Simulation summary

Compound, Symmetry, Functional, Result
Ge4SSe3, P4/mmm, SevenNet-l3i5 (machine-learned potential), unit cell volume 178.5 Å³; number of atoms in the cell 8
NaCaPO4, Cmcm, r2SCAN, unit cell volume 351.7 Å³; number of atoms in the cell 28
Fe8Co7Ni, P4/mmm, PBE, unit cell volume (Z = 1) 183.5 Å³; volume per atom 11.47 Å³
Ni3V2S6, C2/m, r2SCAN, unit cell volume (Z = 2) 331.5 Å³
hafnium lead carbide MAX phase, -, PET-OMat-S (machine-learned potential), unit cell volume (Z = 2) 145.7 Å³
Li5NiF8, C2/m, PBE+U, unit cell volume (28 atoms) 285.9 Å³
Cs4CrSeS3, Cm, PET-OMat-S (machine-learned potential), unit cell volume 708.2 Å³; number of atoms in the cell 18
Co4Cr2O9, Pbcn, r2SCAN, unit cell volume (60 atoms) 513.0 Å³; volume per atom 8.550 Å³
VBO4, P-43n, r2SCAN+U, unit cell volume (Z = 6) 629.6 Å³
HgZn5S4Se2, Cm, r2SCAN, unit cell volume 517.1 Å³; number of atoms in the cell 24; volume per atom 21.55 Å³
O3-nickel dioxide, -, LDA+U, unit cell volume (hexagonal axes) 88.84 Å³; number of formula units Z 3; volume per atom 9.871 Å³
GdBeSi, P-6m2, r2SCAN, unit cell volume 53.97 Å³; number of atoms in the cell 3